Calculated properties

Task: estimate the r²SCAN result for Mn3Pd4Sn (I4/mmm).
Answer: avg. Im ε_inter for λ from 800 to 2500 nm 40

Q: What does r²SCAN give for Ca2LiSi3 (Pnnm)?
A: The avg. Im ε_inter for λ from 800 to 2500 nm is 5.7.

Q: What does r²SCAN give for Ge3RhY3 (C2/m)?
A: The avg. Im ε_inter for λ from 800 to 2500 nm is 28.

Q: What does r²SCAN give for Ga2PdPt5 (Pbam)?
A: The avg. Im ε_inter for λ from 800 to 2500 nm is 26.

Task: estimate the r²SCAN result for C2Ca3Ni7 (R-3m).
Answer: avg. Im ε_inter for λ from 800 to 2500 nm 36

Q: What does r²SCAN give for In4SrY3 (P4/mmm)?
A: The avg. Im ε_inter for λ from 800 to 2500 nm is 25.

Task: estimate the r²SCAN result for CaGa2Si2Sr (P63/mmc).
Answer: avg. Im ε_inter for λ from 800 to 2500 nm 15

Q: What does r²SCAN give for Cu2Au2Zn (C2/m)?
A: The avg. Im ε_inter for λ from 800 to 2500 nm is 19.

Task: estimate the r²SCAN+rVV10 result for Ba2GaSbAs (P21/m).
Answer: avg. Im ε_inter for λ from 800 to 2500 nm 5.9

Q: What does r²SCAN give for CrRuV4 (Cmmm)?
A: The avg. Im ε_inter for λ from 800 to 2500 nm is 46.

Task: estimate the r²SCAN result for Ru2TaYb (P4/mmm).
Answer: avg. Im ε_inter for λ from 800 to 2500 nm 30

Task: estimate the r²SCAN result for Ba3In4Sn2 (C2/m).
Answer: avg. Im ε_inter for λ from 800 to 2500 nm 17